Within r2SCAN+U+rVV10, Ag5CrBr8 (Cmmm) is found to have a site moments (Cr) of 2.96 μB.